{"formula": "Co3CuAl4", "sg": "Pmmm, #47", "xc": "PBEsol+DMFT", "γ [mJ/(mol K²)]": 19.784}
{"formula": "NiSbAs", "sg": "Pmn21, #31", "case": "(100) surface plane, 9.3 Å thick", "xc": "PBEsol+DMFT", "γ [mJ/(mol K²)]": 3.195}
{"formula": "Rh3Li2", "sg": "R-3m, #166", "xc": "PBEsol+DMFT", "γ [mJ/(mol K²)]": 11.160}
{"formula": "TiCoCu", "sg": "I4mm, #107", "case": "at a pressure of 7.5 GPa", "xc": "PBEsol+DMFT", "γ [mJ/(mol K²)]": 11.031}
{"formula": "SnVS4", "sg": "R3m, #160", "xc": "PBEsol+DMFT", "γ [mJ/(mol K²)]": 22.116}
{"formula": "CV2", "sg": "P-3m1", "expt.": "VC0.5 (alloy, orthorhombic, Pbcn): Sommerfeld coefficient 2.27 mJ/(mol K²)", "xc": "PBEsol+DMFT", "γ [mJ/(mol K²)]": 3.111}
{"formula": "IrRh2", "sg": "I41/amd", "xc": "PBEsol+DMFT", "γ [mJ/(mol K²)]": 9.291}
{"formula": "Ba2RuHgO6", "sg": "Fm-3m, #225", "xc": "PBEsol+DMFT", "γ [mJ/(mol K²)]": 111.5}
{"formula": "Hf3TiSe5Te3", "sg": "P3m1, #156", "xc": "PBEsol+DMFT", "γ [mJ/(mol K²)]": 5.16}
{"formula": "TiTaFeCo", "sg": "F-43m", "case": "(110) surface, 4.2 Å film", "xc": "PBEsol+DMFT", "γ [mJ/(mol K²)]": 12.392}
{"formula": "μ-Ta6Fe7", "case": "(10-11) surface plane, 8.2 Å thick", "xc": "PBEsol+DMFT", "γ [mJ/(mol K²)]": 163.8}
{"formula": "Ni3N", "sg": "P6322, #182", "xc": "PBEsol+DMFT", "γ [mJ/(mol K²)]": 7.708}